DFT-r2SCAN gives beta-strontium cyanamide an incompressibility of 62 GPa.